Computed values

WTaCa<sub>2</sub>O<sub>6</sub> in P2<sub>1</sub>/c, calculated at 300 K by r2SCAN+U → upper cut-off frequency enclosing 50% of the integrated spectral thermal conductivity κ(ω) 67 cm⁻¹, upper cut-off frequency enclosing 90% of the integrated spectral thermal conductivity κ(ω) 193 cm⁻¹
PdBaF<sub>4</sub> in I4/mcm, calculated at 300 K by r2SCAN meta-GGA → upper cut-off frequency enclosing 50% of the integrated spectral thermal conductivity κ(ω) 36 cm⁻¹, upper cut-off frequency enclosing 90% of the integrated spectral thermal conductivity κ(ω) 109 cm⁻¹
orthorhombic CuHo2KSe4 in Cmcm, 300 K by r2SCAN+rVV10 → upper cut-off frequency enclosing 50% of the integrated spectral thermal conductivity κ(ω) 36 cm⁻¹, upper cut-off frequency enclosing 90% of the integrated spectral thermal conductivity κ(ω) 83 cm⁻¹
ZnMgO<sub>2</sub> in P3m1, calculated at 600 K by r2SCAN meta-GGA → upper cut-off frequency enclosing 50% of the integrated spectral thermal conductivity κ(ω) 98 cm⁻¹, upper cut-off frequency enclosing 90% of the integrated spectral thermal conductivity κ(ω) 255 cm⁻¹
defect chalcopyrite zinc gallium sulfide, calculated at 600 K by r2SCAN meta-GGA → upper cut-off frequency enclosing 50% of the integrated spectral thermal conductivity κ(ω) 50 cm⁻¹, upper cut-off frequency enclosing 90% of the integrated spectral thermal conductivity κ(ω) 84 cm⁻¹
NiZnMgF<sub>6</sub> in P-31c, calculated at 300 K by r2SCAN+U → upper cut-off frequency enclosing 50% of the integrated spectral thermal conductivity κ(ω) 71 cm⁻¹, upper cut-off frequency enclosing 90% of the integrated spectral thermal conductivity κ(ω) 190 cm⁻¹
MgBa<sub>2</sub>AsP in Cmc2<sub>1</sub>, calculated at 300 K by r2SCAN+rVV10 → upper cut-off frequency enclosing 50% of the integrated spectral thermal conductivity κ(ω) 37 cm⁻¹, upper cut-off frequency enclosing 90% of the integrated spectral thermal conductivity κ(ω) 134 cm⁻¹
Na2UO4 in Pbam, at 300 K by r2SCAN meta-GGA → upper cut-off frequency enclosing 50% of the integrated spectral thermal conductivity κ(ω) 80 cm⁻¹, upper cut-off frequency enclosing 90% of the integrated spectral thermal conductivity κ(ω) 401 cm⁻¹
La3WO6Cl3 in P63/m, at 300 K by r2SCAN meta-GGA → upper cut-off frequency enclosing 50% of the integrated spectral thermal conductivity κ(ω) 51 cm⁻¹, upper cut-off frequency enclosing 90% of the integrated spectral thermal conductivity κ(ω) 230 cm⁻¹
C40 tantalum disilicide, calculated at 600 K by r2SCAN meta-GGA → upper cut-off frequency enclosing 50% of the integrated spectral thermal conductivity κ(ω) 73 cm⁻¹, upper cut-off frequency enclosing 90% of the integrated spectral thermal conductivity κ(ω) 138 cm⁻¹
SrZrSe3 in Pnma, at 600 K by r2SCAN+rVV10 → upper cut-off frequency enclosing 50% of the integrated spectral thermal conductivity κ(ω) 49 cm⁻¹, upper cut-off frequency enclosing 90% of the integrated spectral thermal conductivity κ(ω) 152 cm⁻¹
ScLaBa<sub>3</sub>S<sub>6</sub> in R-3c, calculated at 300 K by r2SCAN+rVV10 → upper cut-off frequency enclosing 50% of the integrated spectral thermal conductivity κ(ω) 37 cm⁻¹, upper cut-off frequency enclosing 90% of the integrated spectral thermal conductivity κ(ω) 123 cm⁻¹